{"formula": "Hf2WAg", "sg": "#123", "xc": "LDA", "unit cell volume (Z = 1) [Å³]": 71.40, "volume per atom [Å³]": 17.85}
{"formula": "Al4PAsSb2", "sg": "P1", "xc": "GGA-PBE", "cell volume [Å³]": 415.1, "number of formula units Z": 2}
{"formula": "BaVS3 (barium vanadium trisulfide)", "sg": "#221", "xc": "mBEEF", "remark": "doubtful", "volume of the unit cell (5 atoms) [Å³]": 108.9}
{"formula": "HAlO2", "sg": "Pmn21", "xc": "GGA-PBE", "volume of the unit cell [Å³]": 58.04, "number of atoms in the cell": 8}
{"formula": "Cs2PbF6", "sg": "#225", "xc": "GGA-PBEsol", "cell volume (36 atoms) [Å³]": 787.1}
{"formula": "VMo2PtSe8", "sg": "#10", "xc": "r2SCAN+rVV10", "unit cell volume (Z = 1) [Å³]": 253.0, "volume per atom [Å³]": 21.09}
{"formula": "Ca2Rh3In", "sg": "#166", "xc": "PET-OMat-S (machine-learned potential)", "unit cell volume (hexagonal axes, 18 atoms) [Å³]": 353.6, "volume per atom [Å³]": 19.64}
{"formula": "ZnGaSnBi3", "sg": "Imm2", "xc": "r2SCAN+rVV10", "cell volume [Å³]": 400.1, "number of formula units Z": 2, "volume per atom [Å³]": 33.34}